Na3Ba2USe6 (C2/m)
functional: r2SCAN+rVV10
heat of formation: -1.72 eV per atom

Ti3Ir2Cu (P-3m1)
functional: r2SCAN
heat of formation: -0.72 eV per atom

MgRhAl11 (C2/m)
functional: r2SCAN
heat of formation: -0.13 eV per atom

Y6AsPS4 (C2/m)
functional: optPBE-vdW
heat of formation: -2.04 eV per atom